Within GGA-PBEsol, CsRb2Br3 [#164] is found to have a single-crystal elastic constant C13 of 11.01 GPa, a single-crystal elastic constant C33 of 18.53 GPa, a single-crystal elastic constant C44 of 10.65 GPa, an isotropic Poisson ratio (VRH) of 0.292, a longitudinal wave speed cL in a polycrystal of 2.487 km s⁻¹ and a polycrystalline shear wave velocity of 1.349 km s⁻¹.